Calculated properties

formula, space group, theory, harmonic heat capacity at 298 K by r2SCAN [J/(mol K)]
Sn3Ba, "P6_3/mmc, hexagonal", "r²SCAN, harmonic, at constant volume", 98.4